Simulation summary

r2SCAN+rVV10 and r2SCAN gives MgIn2Se4 (R-3m) a frequency of the strongest IR mode of 239 1/cm, a highest infrared intensity among the vibrational modes of 629 km/mol, a summed IR intensity ΣI_IR of 1534 km/mol and a highest polar LO phonon frequency of 291 1/cm.
r²SCAN predicts that Mg4YSr3 (#123) (remark: metallic, and in good metals electrons carry most of the heat) has a Pugh's ductility index (B/G) of 1.63, a longitudinal sound velocity of 4.06 km s⁻¹, a transverse acoustic velocity of 2.36 km s⁻¹, a Debye sound velocity vD of 2.61 km s⁻¹, a Debye temperature θD of 239 K and a minimum lattice thermal conductivity of 0.46 W/m-K.
HSE06 gives EuNaPO4 (#63) a calculated band-gap energy of 2.38 eV.
r²SCAN gives La6Mg23P (Fm-3m) a superconducting pairing gap of 0.12 meV, a λL of 110 nm, a coherence length of 260 nm, an electronic heat capacity coefficient renormalised by electron-phonon coupling of 99 mJ/(K² mol of formula units), a total DOS at the Fermi level (both spins) of 0.94 per eV per atom and a plasma frequency ωp of 2.2 eV.
r2SCAN+rVV10 predicts that AuBaSb (#194) has an interband contribution to ε2 at 0.5 eV of 12, an interband contribution to ε2 at 0.75 eV of 10, an interband contribution to ε2 at 1 eV of 7.0, an interband contribution to ε2 at 1.25 eV of 6.3, an interband contribution to ε2 at 1.5 eV of 8.1 and an interband contribution to ε2 at 2 eV of 25.
r2SCAN+U predicts that a configurationally random alloy of GdTixGa1−xO3 (x = 0.625) (#62) has a mixing enthalpy of 4.2 meV/atom, an Ω (regular solution model) of 0.090 eV per shared site, a spin magnetisation per atom of 1.28 μB per atom, a mass density of 7.46 g/cm3 and a V/V_Vegard − 1 of 0.2 %.
r²SCAN predicts that Ni2SiP (#61) has an average Bader volume of Ni of 11.1 Å^3, an average Bader volume of Si of 11.7 Å^3 and an average Bader volume of P of 15.2 Å^3.
r2SCAN with HSE06 band edges predicts that an O-on-P substitution (O_{P}) in chalcopyrite BeGeP2 has a full width at half maximum of the emission band at 300 K for hole capture at charge -1 of 0.34 eV.
r²SCAN gives Sr2Pd3PtAs4 (P-4m2) a ρλ figure of merit along the worst transport axis of 75.2 ×10⁻¹⁶ Ω m².
r²SCAN gives In2AgIr2Mg5 (#127) an absorption cross section per unit volume of a small sphere in water from 400 to 700 nm of 18 μm²/μm³ and an absorption cross section per unit volume of a small sphere in water from 700 to 1350 nm of 4.0 μm²/μm³.
r²SCAN gives Y4Mg3In (R-3m) a surface energy for the energetically favored orientation and termination of 0.95 J/m^2 and an electron work function for the energetically most favorable surface orientation and termination of 3.47 eV.
r2SCAN+rVV10 predicts that a PbS(100)/GaAs(110) stack has an interfacial work of separation of 0.393 J/m^2, a minimum interfacial distance of 2.39 angstrom and an interface dipole potential of -0.868 eV.